DFT results

Crystal & Space group & System & Theory & Remark & Result \\
\hline
tetragonal Ta$_2$VMo$_3$ & P4/mmm, no. 123 & - & PBEsol & - & DOS near E$_F$ (about ±0.2 eV) 0.672 states/eV per atom; Hill shear modulus 76.62 GPa; modulus of elasticity (Hill average) 208.1 GPa; stiffness matrix element C11 404.2 GPa; stiffness matrix element C12 163.3 GPa; stiffness matrix element C13 163.2 GPa \\
tetragonal Mg$_4$In$_3$Cd & P4/mmm, no. 123 & - & PBEsol & - & DOS near E$_F$ (about ±0.2 eV) 0.356 states/eV per atom \\
rhombohedral Fe$_5$Co$_2$Pt & R3m, no. 160 & - & HSE06 & - & DOS near E$_F$ (about ±0.2 eV) 0.279 states/eV per atom; spin polarization near E$_F$ -14.63 %; maximum site-projected spin moment 3.359 Bohr magnetons \\
orthorhombic TaW$_5$ & Cmmm, no. 65 & - & PBEsol+SOC & - & DOS near E$_F$ (about ±0.2 eV) 0.378 states/eV per atom \\
tetragonal MgPd$_5$Hg$_2$ & I4/mmm, no. 139 & - & GAM & doubtful: it relaxed to a cell whose proportions differ from the given one's by over 8% & DOS near E$_F$ (about ±0.2 eV) 0.293 states/eV per atom \\
γ′-Pt$_3$Al & - & +1.6% biaxial strain in the (110) plane, other dimensions held & LDA & - & DOS near E$_F$ (about ±0.2 eV) 0.707 states/eV per atom; average Fermi velocity 3.741 10⁵ m/s; strain energy 13.76 meV/atom; mean biaxial stress (tension positive) 9.053 GPa \\
hexagonal HfCuGa & P-62m, no. 189 & - & HSE06 & - & DOS near E$_F$ (about ±0.2 eV) 0.199 states/eV per atom; Hill shear modulus 83.73 GPa; modulus of elasticity (Hill average) 208.5 GPa; stiffness matrix element C11 242.9 GPa; stiffness matrix element C12 75.87 GPa; stiffness matrix element C13 96.69 GPa \\
tetragonal Pt$_8$Sn & I4/mmm, no. 139 & -1.6% biaxial strain in the (110) plane & r2SCAN & - & DOS near E$_F$ (about ±0.2 eV) 0.955 states/eV per atom; strain energy 6.187 meV/atom; mean biaxial stress (tension positive) -3.906 GPa \\
tetragonal Mg$_3$Pt$_2$Au & P4/mmm, no. 123 & +0.75% biaxial strain in the (110) plane & PBEsol & - & DOS near E$_F$ (about ±0.2 eV) 0.247 states/eV per atom; strain energy 1.015 meV/atom; mean biaxial stress (tension positive) 1.309 GPa \\
orthorhombic Hf$_3$InO & Cmcm, no. 63 & - & LDA & - & DOS near E$_F$ (about ±0.2 eV) 0.465 states/eV per atom \\
tetragonal Ir$_3$AlCu$_2$ & P4mm, no. 99 & - & r2SCAN & - & DOS near E$_F$ (about ±0.2 eV) 0.737 states/eV per atom \\
rutile niobium(IV) oxide & P4$_2$/mnm, no. 136 & - & PBEsol & - & DOS near E$_F$ (about ±0.2 eV) 0.498 states/eV per atom \\